Formula	Symmetry	System	Theory	Remark	Result
PdK2As2	Cmcm	-	r2SCAN+rVV10 shifted to the HSE06 gap	-	long-wavelength index of refraction 2.85; optical permittivity ε_opt 8.10; 589 nm refractive index 4.01; long-wavelength refractive-index anisotropy 0.210; optical birefringence at 589 nm 0.912; direct absorption edge (α = 1 μm⁻¹) 1.98 eV
Y2BaSi2O7F2	P-1	Vac_{Si} defect, atomic position 2i: 0.27, 0.93, 0.22	r2SCAN with HSE06 band edges	further charges may be stable	N_unpaired (q = +2) 0.00; N_unpaired (q = +1) 1; N_unpaired (q = 0) 0.00; N_unpaired (q = -2) 0.00; N_unpaired (q = -4) 0.00
V2Ba3O8	R-3m	-	HSE	the highest polar mode's	TO(Γ) frequency 899 cm⁻¹
AlFe2O4	P4122	-	r2SCAN+U	-	hole effective mass in the ab plane 4.6 m0; effective mass of holes in the c direction 4.6 m0